Crystal, Space group, Theory, Result
In4Sb3N, P-43m, r2SCAN, unit cell volume (Z = 1) 233.9 Å³
CuInTe2, "I-42d, tetragonal", PET-OMat-S (machine-learned potential), unit cell volume (Z = 4) 498.7 Å³